GaLiNa₂P₂ in P-4m2, #115
functional: HSEsol
net moment: 0.00 μB per formula unit

Mn$_2$IrIn in F$\bar{4}$3m
functional: r2SCAN meta-GGA
remark: not the ground state
net moment: 8.10 μB per formula unit

MnZnSc$_4$Se$_8$ in F$\bar{4}$3m
functional: PBEsol+U
remark: another spin order may be lower
net moment: 5.00 μB per formula unit

NiAu$_2$As$_2$ in P$\bar{1}$
functional: r²SCAN+rVV10
net moment: 0.00 μB per formula unit

Cs$_2$CaBrCl$_3$ in Cmcm
functional: HSEsol
net moment: 0.00 μB per formula unit

KW$_4$N$_6$ in Pmm2
functional: r2SCAN meta-GGA
net moment: 0.00 μB per formula unit

V$_2$TaMoS$_8$ in Imm2
functional: rev-vdW-DF2
remark: another spin order may be lower
net moment: 1.66 μB per formula unit

Ti$_2$NbSbTe$_5$ in Cm
functional: r²SCAN+D4
net moment: 0.00 μB per formula unit

ZnTiNb$_2$O$_8$ in C2/c
functional: r2SCAN meta-GGA
net moment: 0.00 μB per formula unit

Mo$_7$Al$_6$B$_{28}$ in P6/m
functional: r2SCAN meta-GGA
net moment: 0.00 μB per formula unit

Li$_2$Ni$_3$O$_2$F$_4$ in C2/m
functional: r²SCAN+U
net moment: 0.00 μB per formula unit

MnF$_3$ in C2/m
functional: HSE06 hybrid DFT
net moment: 0.00 μB per formula unit

rutile MoO2 in P42/mnm
functional: r2SCAN meta-GGA
net moment: 2.00 μB per formula unit

Pa$_3$P$_4$ in I$\bar{4}$3d
functional: r2SCAN meta-GGA
net moment: 0.00 μB per formula unit

Sr$_2$AlSbO$_6$ in Fm$\bar{3}$m
functional: HSE06 hybrid DFT
net moment: 0.00 μB per formula unit

OsAl in Pm-3m
functional: r2SCAN meta-GGA
net moment: 0.00 μB per formula unit

Na$_3$VOS$_3$ in Pnma
functional: r²SCAN+rVV10
net moment: 0.00 μB per formula unit

Pr$_{12}$Ni$_6$Bi in Im$\bar{3}$
functional: r²SCAN+rVV10
remark: 4f moments left out
net moment: 0.00 μB per formula unit

CsCaCo$_4$P$_4$ in P4/mmm
functional: r2SCAN meta-GGA
remark: the magnetic order is undecided
net moment: 1.72 μB per formula unit

Rb$_{32}$ThTi$_7$O$_{32}$ in P1
functional: r²SCANh
net moment: 0.00 μB per formula unit

WGeAs in C2/m
functional: DFT-LDA
net moment: 0.00 μB per formula unit

TaNbTe$_6$ in Pm
functional: r²SCAN+rVV10
net moment: 0.00 μB per formula unit

YSiCl in Cmcm
functional: r²SCAN+rVV10
net moment: 0.00 μB per formula unit

BaNi$_2$TiO$_6$ in P1
functional: r²SCAN+U
net moment: 1.5 μB per formula unit